Computed values

* CuAlSnSe₄ [I-4]: HSE net moment 0.00 μB/formula unit
* MoReAl2 [P4mm]: GGA-PBE net moment 0.00 μB/formula unit
* Sc₃HfN [R-3m]: r²SCAN (remark: the magnetic order is undecided) net moment 0.00 μB/formula unit
* SmLu₂Bi₃ [P-3m1]: r²SCAN (remark: 4f moments left out) net moment 0.00 μB/formula unit
* Na₄LiFeF₈ [Cmmm]: r2SCAN+U (remark: the magnetic order is undecided) net moment 5.00 μB/formula unit
* SrLaMnTiO6 [Pc]: r2SCAN+U net moment 0.00 μB/formula unit
* Ti₂W₃O₁₃ [C222₁]: r2SCAN+U net moment 0.00 μB/formula unit
* K3Cu4Co2S6 [C2/m]: r²SCAN net moment 0.00 μB/formula unit